Simulation summary

DFT-HSE06 gives La12NiAuIn4 in P-62m a conventional cell volume (Z = 1) of 576.1 Å³.
DFT-r2SCAN predicts that Ra4NaB3N6 in Im-3m, No. 229 has a cell volume of 533.7 Å³, a number of formula units Z of 2 and a volume per atom of 19.06 Å³.
r2SCAN+U+rVV10 predicts that Magnéli phase V5O9 in P-1, No. 2 has a conventional cell volume of 281.4 Å³ and a number of atoms in the cell of 28.
DFT-PBEsol gives VBa2O4 in I4/mmm, No. 139 a cell volume V (Z = 2) of 201.6 Å³ and a volume per atom of 14.40 Å³.
DFT-r2SCAN predicts that Zr3B2 in P4/mbm, No. 127 has a cell volume of 151.8 Å³ and a number of atoms in the cell of 10.
r2SCANh gives Sc2ZnO4 in Fd-3m, No. 227 a cell volume V of 661.9 Å³, a number of atoms in the cell of 56 and a volume per atom of 11.82 Å³.
DFT-r2SCAN predicts that SnZn3Se4 in I-42m, No. 121 has a unit cell volume of 414.5 Å³, a number of formula units Z of 2 and a volume per atom of 25.90 Å³.
GAM predicts that CaMgPd2Si2 in P-3m1 has a unit-cell volume (Z = 1) of 107.6 Å³ and a volume per atom of 17.93 Å³.
PBE+D3(BJ) predicts that Pt3Se5S in R3, No. 146 has a cell volume (hexagonal axes) of 522.6 Å³, a number of formula units Z of 3 and a volume per atom of 19.36 Å³.
WC gives Au2LaGeSb in P4/nmm, No. 129 a conventional cell volume (10 atoms) of 230.4 Å³.
DFT-PBEsol predicts that Nb2Ru2GeSi in Pmc21 has a unit cell volume (12 atoms) of 178.4 Å³.
vdW-DF3-opt1 predicts that Zr3AlO in Cmcm has a conventional cell volume of 340.1 Å³, a number of formula units Z of 4 and a volume per atom of 17.00 Å³.
DFT-HSE06 predicts that PbSnLi2Br6 in Pm, No. 6 has a unit cell volume (10 atoms) of 337.4 Å³.
DFT-r2SCAN gives InNi3Si2 in P6/mmm, No. 191 a cell volume (6 atoms) of 82.71 Å³.
DFT-r2SCAN predicts that PdPt3Si2 in C222, No. 21 has a unit cell volume (12 atoms) of 184.8 Å³.
DFT-HSE06 predicts that Cs2LaBiSe4 in P2/m has a cell volume V (8 atoms) of 281.6 Å³.